crystal, space group, method, result
Bi8AuPt3, "R-3, no. 148", "r2SCAN, harmonic", highest r2SCAN phonon frequency 141 cm-1; r2SCAN minimum phonon frequency ω_min over cell-doubling modes (< 0 if imaginary) 30 cm-1; ratio of the frequencies just above and just below the lowest phonon gap in r2SCAN (1 for a gapless spectrum) 1; 1D u_rms(Pt) at 0 K (r2SCAN) 0.03211 Å; r²SCAN average force constant of platinum 131 N/m; 1D u_rms(Pt) at 298 K (r2SCAN) 0.085 Å
InY3O6, "R-3, no. 148", "r2SCAN, harmonic", highest r2SCAN phonon frequency 635 cm-1; r2SCAN minimum phonon frequency ω_min over cell-doubling modes (< 0 if imaginary) 71 cm-1; ratio of the frequencies just above and just below the lowest phonon gap in r2SCAN (1 for a gapless spectrum) 1.02; volumetric lattice heat capacity CV/V at 298 K from r2SCAN harmonic phonons 2.307 MJ/(m³·K)
Hf5Si3, "P6_3/mcm, no. 193", "r2SCAN, harmonic", highest r2SCAN phonon frequency 378 cm-1; r2SCAN minimum phonon frequency ω_min over cell-doubling modes (< 0 if imaginary) 57 cm-1; top-to-bottom frequency ratio of the lowest-lying gap in the r2SCAN phonon spectrum (set to 1 in the absence of a gap) 1.068